DFT results

* tetragonal Fe₂B in I4/mcm, #140: DFT-r2SCAN bulk modulus 230 GPa; vs measured: bulk modulus 164 GPa